DFT results

r²SCAN predicts that Pd5AgGe (palladium silver germanide) (space group P4/mmm, no. 123) has a unscreened plasma energy of free electrons of 5.26 eV, a least unscreened plasma energy over polarisations of 4.74 eV, a plasmonic quality −ε1/ε2 at 633 nm of 0.33, a sunlight absorbed by an opaque piece of 37 %, a daylight through a 10 nm film of 27 % and a width of hyperbolic range of 0.00 eV.